r2SCAN gives Cs₂TeCl₄I₂ (I4/mmm) a volume of 38 Å³/atom.

r2SCAN predicts that NaTlCu₁₂Al₁₆Th₂O₄₈(100) surface (Cmmm) (remark: may be polar) has a surface energy of 1.7 J/m2.